Simulation summary

Q: What does r2SCAN with HSE06 band edges give for a N-on-Ge substitution in triclinic Ge5Si11 (P1) (1a (0.0, 0.87, 0.37))?
A: The number of unpaired electrons in the +1 charge state is 0.00, the number of unpaired electrons in the 0 charge state is 1 and the number of unpaired electrons in the -1 charge state is 0.00.

Q: What does r2SCAN with HSE06 band edges give for a F-on-O substitution in rhombohedral LuBi3O6 (R-3) (crystallographic site 18f, atomic coordinates (0.02, 0.17, 0.87))?
A: The number of unpaired electrons in the +1 charge state is 0.00, the number of unpaired electrons in the 0 charge state is 1 and the number of unpaired electrons in the -1 charge state is 0.00.

Q: What does r2SCAN with HSE06 band edges give for a Zr-on-Li substitution in ferroelectric lithium metatantalate (R3c)?
A: The number of unpaired electrons in the +3 charge state is 0.00, the number of unpaired electrons in the +2 charge state is 1 and the number of unpaired electrons in the +1 charge state is 0.00.

Task: estimate the r2SCAN+rVV10 with HSE06 band edges result for Mn on Si's site in SiSeS (C2/m).
Answer: number of unpaired electrons in the 0 charge state 3, number of unpaired electrons in the -1 charge state 4 and number of unpaired electrons in the -2 charge state 5

Q: What does r2SCAN+rVV10 with HSE06 band edges give for a Se-site vacancy in epsilon-indium(II) selenide (P-6m2) (2i, frac. coords. 2/3 1/3 0.16)?
A: The number of unpaired electrons in the 0 charge state is 0.00 and the number of unpaired electrons in the -1 charge state is 1.

Q: What does r2SCAN with HSE06 band edges give for a F-on-O substitution in monoclinic NaPbB5O9 (P2_1/c) (at (0.33, 0.65, 0.07) on a 4e lattice site) (remark: further charges may be stable)?
A: The number of unpaired electrons in the +1 charge state is 0.00, the number of unpaired electrons in the 0 charge state is 1 and the number of unpaired electrons in the -1 charge state is 0.00.

Q: What does r2SCAN with HSE06 band edges give for a Si-on-Zr substitution in tetragonal zirconium oxide?
A: The number of unpaired electrons in the +4 charge state is 0.00, the number of unpaired electrons in the +3 charge state is 1, the number of unpaired electrons in the +2 charge state is 0.00 and the number of unpaired electrons in the 0 charge state is 0.00.

Task: estimate the r2SCAN with HSE06 band edges result for a N-on-O substitution in K2NiF4-type dicalcium germanate (I4/mmm) (4c site (0, 0.5, 0)) (remark: further charges may be stable).
Answer: number of unpaired electrons in the +3 charge state 2, number of unpaired electrons in the +2 charge state 1, number of unpaired electrons in the 0 charge state 1 and number of unpaired electrons in the -1 charge state 0.00

Q: What does r2SCAN+rVV10 with HSE06 band edges give for an Al-on-Mg substitution in orthorhombic La2MgZnTe5 (Cmc2_1) (remark: further charges may be stable)?
A: The number of unpaired electrons in the +1 charge state is 0.00 and the number of unpaired electrons in the 0 charge state is 1.

Q: What does r2SCAN with HSE06 band edges give for a Li-on-Sr substitution in orthorhombic Sr2PO3N (Pnma) (4c site (0.16, 0.25, 0.58)) (remark: further charges may be stable)?
A: The number of unpaired electrons in the 0 charge state is 1 and the number of unpaired electrons in the -1 charge state is 0.00.

Task: estimate the r2SCAN with HSE06 band edges result for Zn on N's site in wurtsalt ZnZrN2 (P3m1) (site 1c at 2/3 1/3 0.19).
Answer: number of unpaired electrons in the +3 charge state 0.00, number of unpaired electrons in the +1 charge state 0.00, number of unpaired electrons in the 0 charge state 1 and number of unpaired electrons in the -2 charge state 1

Q: What does r2SCAN with HSE06 band edges give for Sr vacancy in Sr2ScGaO5 (Ima2) (remark: further charges may be stable)?
A: The number of unpaired electrons in the +2 charge state is 0.00, the number of unpaired electrons in the 0 charge state is 0.00, the number of unpaired electrons in the -1 charge state is 1 and the number of unpaired electrons in the -2 charge state is 0.00.

Q: What does r2SCAN with HSE06 band edges give for a Co-on-Ba substitution in rock-salt barium monoxide (Fm-3m) (remark: further charges may be stable)?
A: The number of unpaired electrons in the +2 charge state is 5, the number of unpaired electrons in the +1 charge state is 4 and the number of unpaired electrons in the -1 charge state is 2.

Q: What does r2SCAN with HSE06 band edges give for a Nb antisite on the Al site in monoclinic BaAlNbO5 (C2/c) (remark: further charges may be stable)?
A: The number of unpaired electrons in the +2 charge state is 0.00 and the number of unpaired electrons in the +1 charge state is 1.

Task: estimate the r2SCAN with HSE06 band edges result for a Mg-on-Lu substitution in orthorhombic lutetium molybdate.
Answer: number of unpaired electrons in the +1 charge state 0.00, number of unpaired electrons in the 0 charge state 1 and number of unpaired electrons in the -1 charge state 0.00

Q: What does r2SCAN+rVV10 with HSE06 band edges give for interstitial Br in rhombohedral K8At5Br3 (R-3m)?
A: The number of unpaired electrons in the +1 charge state is 0.00, the number of unpaired electrons in the 0 charge state is 1 and the number of unpaired electrons in the -1 charge state is 0.00.